At the DFT (r2SCAN) level, the (11-21) surface of V3MoN4 (space group P-6m2) shows an E_surf of 2.94 J m⁻².

According to DFT (r2SCAN), Zr6AgIn (space group Pm-3) has a d_NN(Zr–Zr) of 2.76 Å, a nearest-neighbour Zr–Ag distance of 3.12 Å and a nearest-neighbour Zr–In distance of 3.13 Å.

According to DFT (r2SCAN), BaCa2LaRh (space group P4/mmm, tetragonal) has a number of interstitial electrons per formula unit of 0.29.

According to r²SCAN+U, the (10-2) surface of iron(II) pyroborate (Fe2B2O5) (space group P-1, triclinic) (terminated by O over O and Fe2B2O) has an E_surf of 0.44 J m⁻².

According to r²SCAN+rVV10 with HSE06 band edges, an indium vacancy in AgCd2InSe4 (space group I-42m, tetragonal) (in the growth that favours it most) (remark: further charges may be stable) has a defect formation energy at the valence band maximum (q = +3) of 2.17 eV, a defect formation energy at the valence band maximum (q = +2) of 1.95 eV, a defect formation energy at the valence band maximum (q = +1) of 2.19 eV, a defect formation energy at the valence band maximum (q = 0) of 2.37 eV, a defect formation energy at the valence band maximum (q = -1) of 3.07 eV and a defect formation energy at the valence band maximum (q = -2) of 4.00 eV.

According to r²SCAN+rVV10 with HSE06 band edges, Fm-3m PtSn2(110) on F-43m AlSb(110) (remark: this method failed a lab check: a barrier's change between two metals on one substrate) has a Schottky barrier height for electrons of 1.04 eV and a Schottky barrier height for holes of 0.513 eV.

According to r²SCAN with HSE06 band edges, an aluminum atom occupying a tin lattice site in alpha-PbO2-type stannic oxide (space group Pbcn, orthorhombic) (remark: further charges may be stable) has a (0/-) level relative to the valence band maximum of 1.47 eV and a (0/-) level's depth below the conduction band minimum of 1.66 eV.

According to DFT (r2SCAN), NaBa2CuH6 (space group Fm-3m, cubic) has an effective mass of electrons of 0.52 m_0.

At the r²SCAN+rVV10 level, Ba8Rh3Se (space group R-3m) shows an E above hull of 50 meV atom⁻¹, a cohesive energy (E_coh) of 3.67 eV/atom and a ρ of 4.73 g/cm3.

According to r²SCAN+U, Sr2CrWO6 (space group P21/c, monoclinic) has a mean Bader basin volume V_Bader of Sr of 15.5 Å3, a mean Bader basin volume V_Bader of Cr of 7.5 Å3, a mean Bader basin volume V_Bader of W of 9.3 Å3 and a mean Bader basin volume V_Bader of O of 12.3 Å3.

At the r²SCAN+rVV10 level, C49-titanium disilicide shows a calculated bandgap of 0.00 eV. In the lab, TiSi2 (Cmcm) shows a band gap of 0 eV (C49, metallic, no gap).

At the DFT (r2SCAN) level, W2MnB2 (space group P4/mbm, tetragonal) shows an imaginary part of the interband dielectric function at 0.5 eV of 70, an imaginary part of the interband dielectric function at 0.75 eV of 44, an imaginary part of the interband dielectric function at 1 eV of 42, an imaginary part of the interband dielectric function at 1.25 eV of 36, an imaginary part of the interband dielectric function at 1.5 eV of 36 and an imaginary part of the interband dielectric function at 2 eV of 23.